| crystal | symmetry | theory | calculated Eg (one spin channel) [eV] |
|---|---|---|---|
| SrCaRuO₄ (strontium calcium ruthenium oxide) | I4mm, tetragonal | HSE | 1.61 |
| LaHgTc2O8 | P-3m1 | HSE | 2.36 |
| K₄PdO₄ (potassium palladium oxide) | I4/m, tetragonal | HSE | 4.73 |
| Ni₄Pd₂O₉ (nickel palladium oxide) | P3̄c1, trigonal | HSE | 3.13 |
| Sr(BF4)3 | P63/m | HSE | 11.13 |
| CaMn7O12 | Im-3 | HSE | 4.74 |